Calculations on S₄Sb₂Yb(001) (space group Pnma) (top layer Sb, then S and S) with r2SCAN yield an outward displacement of the outermost Sb atoms relative to the slab centre of -0.20 Å.
Calculations on As₂CsLiSi (space group Cmme) with r2SCAN+rVV10 yield an E_above_hull of 56 meV/atom, an atomisation energy per atom of 3.20 eV per atom and a theoretical density of 3.73 g/cm3.
Calculations on Ca₈N₄Pt (space group F4̄3m) with r2SCAN yield a phonon cutoff frequency of 484 cm^-1, an arithmetic mean of the phonon frequencies of 232 cm^-1, a Debye characteristic temperature from the first moment of the phonon spectrum of 446 K, a largest gap in the vibrational density of states (VDOS) of 22 cm^-1, a ZPVE of 43.2 meV/atom and a gravimetric heat capacity at constant volume (298 K) of 0.502 J g⁻¹ K⁻¹.
Calculations on LaCO (space group C2/m) with r2SCAN yield a theoretical density of 5.34 g/cm3, a formation energy ΔE_cp relative to the most competing phases of 34 meV/atom and an atomisation energy per atom of 6.92 eV per atom.
Calculations on HgPoRb₂ (space group Fm3̄m) with r2SCAN+rVV10 yield an E_above_hull of 0.0 meV/atom, an atomisation energy per atom of 2.02 eV per atom, a theoretical density of 5.99 g/cm3 and a formation energy per atom including spin-orbit coupling of -0.756 eV per atom.
With PBEsol, we obtain for ScTi15N8 (space group Imm2) (compare: mixture) a V_PBEsol of 12.20 Å³/atom and an energy of formation ΔE_f (GGA-PBEsol) of -1.443 eV per atom.
Calculations on PtSiTa (space group P6₃mc) with PET-OMat-S (machine-learned potential) yield a K_0 of 194 GPa.
With LDA, we obtain for MoSe₈Ti₂Zr (space group C2/m) ((100) biaxial strain, ε = +3%) a net magnetic moment μ of 0.15 Bohr magnetons per atom.
With r2SCAN, we obtain for Na₃O₆Sr₂Ta (space group C2/m) (remark: without LO-TO splitting) a highest phonon wavenumber at q = 0 (without LO–TO splitting) of 661 cm^-1.
Calculations on SnMoS4 (space group Pmma) with PBEsol (remark: doubtful: the cell's symmetry or starting geometry may have kept it from a lower structure) yield a V/N of 19.3 Å³/atom.
Calculations on TiVO4 (space group Cmmm) with r2SCAN+U yield an electric field gradient V_zz at Ti of 2.57 ×10²¹ V/m², a (V_xx − V_yy)/V_zz at the Ti site of 0.77, a magnitude of the Ti quadrupole coupling constant of 15.4 MHz, a maximum titanium nuclear quadrupole resonance (NQR) frequency of 3.08 MHz, an electric field gradient V_zz at V of 9.21 ×10²¹ V/m² and a (V_xx − V_yy)/V_zz at the V site of 0.21.
With EV93, we obtain for C10H10Br2N2 (space group P-1) (at 4 GPa) a hole conductivity effective mass (directional harmonic mean) of 2.551 m0.